Task: estimate the DFT (LDA) result for Z phase (TaCrN).
Answer: formation energy -1.04 eV per atom

Q: What does r²SCAN+rVV10 shifted to the HSE06 gap give for fcc Ar (space group Fm-3m)?
A: The direct optical absorption onset E_onset at 10 μm⁻¹ is 10.91 eV, the coefficient of direct absorption for 589 nm light is 0.00 per μm and the ideal solar cell efficiency for a 0.5 μm thick absorber with direct absorption only is 0.0 %.

Task: estimate the r²SCAN+rVV10 with HSE06 band edges result for P4/mmm K2PdCl4(001) on Fm-3m K2PtCl6(100).
Answer: barrier height for holes going from the film to the substrate 0.88 eV and barrier height for electrons going from the substrate to the film 1.01 eV

Q: What does r²SCAN+U give for MnSnO₄ (space group I-4m2, #119) (600 K)?
A: The grain-interior phonon thermal conductivity parallel to a at 100 nm grain size is 5.9 W m-1 K-1, the grain-interior phonon thermal conductivity parallel to b at 100 nm grain size is 5.9 W m-1 K-1 and the grain-interior phonon thermal conductivity parallel to c at 100 nm grain size is 3.3 W m-1 K-1.

Q: What does r²SCAN+U give for Sr₄FeRuO₈ (space group Cmmm, #65)?
A: The max. phonon frequency is 780 cm^-1, the highest long-wavelength LO phonon frequency ωLO is 780 cm^-1, the phonon band centre is 290 cm^-1, the first-moment Debye temperature is 556 K, the maximum phonon gap is 0 cm^-1 and the phonon zero-point energy EZP is 53.9 meV per atom.

Task: estimate the DFT (r2SCAN) result for CoNiZnAl (space group P4mm, #99).
Answer: bulk modulus K 159 GPa

Q: What does r²SCAN+rVV10 give for CuIn₃Sb₂Te₂ (space group P-4m2, #115)?
A: The stiffness coefficient c11 is 82.9 GPa, the stiffness coefficient c12 is 23.4 GPa, the stiffness coefficient c13 is 39.6 GPa, the stiffness coefficient c33 is 66.2 GPa, the stiffness coefficient c44 is 28.8 GPa and the stiffness coefficient c66 is 14.1 GPa.

Task: estimate the HSE12s result for TiCuSi (space group P6₃/mmc, #194).
Answer: c33 231.1 GPa, c44 90.75 GPa, Poisson's ratio (Voigt–Reuss–Hill average) 0.264, polycrystalline P-wave velocity 6.961 km/s, transverse elastic wave velocity in the polycrystal 3.941 km/s and Debye temperature from elastic constants 547.5 K